Calculated properties

Q: What does DFT-r2SCAN give for orthorhombic ScPtGaAl (space group Cmc21)?
A: The conventional cell volume (16 atoms) is 272.5 Å³.

Task: estimate the DFT-PBEsol result for tetragonal La2CoSnO6 (space group P4/mmm).
Answer: conventional cell volume (Z = 1) 122.9 Å³ and volume per atom 12.29 Å³